DFT results

r2SCAN+rVV10 run on AcCe2Na3S6 in C2/m, monoclinic finished: net magnetic moment = 0.00 μB per formula unit
r2SCAN run on SmKS2 in R-3m, rhombohedral (remark: other calculations of this phase find no net moment) finished: net magnetic moment = 5.0 μB per formula unit
r2SCANh run on ScGeTe3 in R-3 finished: net magnetic moment = 0.00 μB per formula unit
r2SCAN run on FeNi2Zn in I4/mmm finished: net magnetic moment = 4.13 μB per formula unit
r2SCAN run on NiUP in P63/mmc, hexagonal finished: net magnetic moment = 0.00 μB per formula unit
LDA run on Co2Ru2TiHfSc2 in P4mm, tetragonal finished: net magnetic moment = 0.00 μB per formula unit
r2SCAN run on Pt3La7 in P63mc, hexagonal finished: net magnetic moment = 0.00 μB per formula unit
LDA run on PdCo3 in R-3m, rhombohedral finished: net magnetic moment = 5.24 μB per formula unit
r2SCAN+D3(BJ) run on V2HfO6 in C2/m, monoclinic (remark: other calculations of this phase find no net moment) finished: net magnetic moment = 2.00 μB per formula unit
r2SCAN+U run on MgCdZnMnTi4O12 in P1 finished: net magnetic moment = 0.00 μB per formula unit
r2SCAN+U run on BeTi11O20 in P-1 finished: net magnetic moment = 0.00 μB per formula unit
LDA run on CoIr7 in I4/mmm, tetragonal finished: net magnetic moment = 0.00 μB per formula unit
r2SCAN run on TmYO4 in Cm, monoclinic (remark: 4f moments left out) finished: net magnetic moment = 0.00 μB per formula unit
HSE06 run on Al6C3N2 in R-3m, rhombohedral finished: net magnetic moment = 0.00 μB per formula unit
PBE+D3 run on Ba2CuTeO6 in C2/m (remark: in its own antiferromagnetic order) finished: net magnetic moment = 0.00 μB per formula unit
r2SCAN+U run on WMgCa2O6 in R3, rhombohedral finished: net magnetic moment = 0.00 μB per formula unit
r2SCAN run on BeLiBO3 in P63/m, hexagonal finished: net magnetic moment = 0.00 μB per formula unit
r2SCAN+rVV10 run on NaPo in P63/mmc, hexagonal finished: net magnetic moment = 0.00 μB per formula unit
r2SCAN run on gamma′-PtFe3N finished: net magnetic moment = 8.73 μB per formula unit
r2SCAN run on GdAl3B4O12 in C2, monoclinic (remark: the magnetic order is undecided) finished: net magnetic moment = 7.0 μB per formula unit
r2SCAN run on MnIn3V2O9 in Ama2, orthorhombic finished: net magnetic moment = 0.00 μB per formula unit
r2SCAN run on Ti6GaN in R-3 finished: net magnetic moment = 0.00 μB per formula unit
r2SCAN run on RuMnP in P-62m, hexagonal (remark: not the ground state) finished: net magnetic moment = 4.05 μB per formula unit
r2SCAN run on PaYC2 in I41/amd, tetragonal finished: net magnetic moment = 0.00 μB per formula unit